Formula  Symmetry  Case  Functional  Remark  Formation energy from the elements [eV per atom]  measured
Ba4SeS5  Cm  -  AM05  doubtful: it includes the strain energy of another functional's geometry  -1.56  -
ZnNbTi  Imm2  -  PBEsol  -  -0.07  -
Ba3SrLa8F32  Cm  no spin  PBE0  -  -4.27  -
ZnCuPt₂Hf₂  Ibam  -  r2SCAN  -  -0.81  -
YMn8Fe4  Cm  -  r2SCAN  -  0.03  -
TbAs  Fm-3m  -  r2SCAN  -  -1.82  formation enthalpy = -75 kcal/mol (NaCl structure)
CuAu-ordered CuGaS2  P-4m2  -  PBEsol  -  -0.61  -
Bi₂Ga  P6/mmm  -  r2SCAN+rVV10  -  0.22  -
Zn₃STe₂  P3m1  -  r2SCAN  -  -0.64  -
BiCuPdO  P4/nmm  -  MS-PBEl  -  -0.23  -
InIr₂Ca₂  Immm  -  OFR2  doubtful: it includes the strain energy of another functional's geometry  -0.50  -
Al₂NiDy₂Sr₄O₁₁  C2/m  -  r2SCAN  -  -3.17  -